Crystal  Symmetry  Functional  Result
sodium magnesium phosphide NaMgP  P4/nmm  r2SCAN+D4  unit-cell volume (Z = 2) 125.5 Å³
rhombohedral nickel trifluoride  R$\bar{3}$c  DFT-r2SCAN  volume of the conventional unit cell (hexagonal axes, 24 atoms) 255.6 Å³